With PBEsol, we obtain for SbTaO4 (Cmc21) a conventional cell volume (Z = 4) of 328.1 Å³.
With MACE-MPA-0 (machine-learned potential), we obtain for Al2GaN3 (Cmc21) a conventional cell volume of 264.2 Å³ and a number of atoms in the cell of 24.
Calculations on α-F2HK (I4/mcm) with r2SCAN yield a conventional cell volume (16 atoms) of 212.1 Å³ and a volume per atom of 13.25 Å³.
Calculations on CdMg2Se4TeZn2 (Cm) with SevenNet-l3i5+D3(BJ) (machine-learned potential) yield a conventional cell volume of 1054 Å³ and a number of formula units Z of 4.
Calculations on AlN2Sc (R-3m) with vdW-DF-cx yield a conventional cell volume (hexagonal axes, 12 atoms) of 118.6 Å³.
With r²SCAN+rVV10, we obtain for NiO4Se (Cmcm) (remark: not the ground state) a conventional cell volume of 272.7 Å³ and a number of formula units Z of 4.
Calculations on Ga4N10Na3Nb3 (P3m1) with r2SCAN yield a conventional cell volume (Z = 1) of 234.8 Å³.
Calculations on AsPRu4 (P4mm) with r2SCAN yield a conventional cell volume of 85.11 Å³ and a number of atoms in the cell of 6.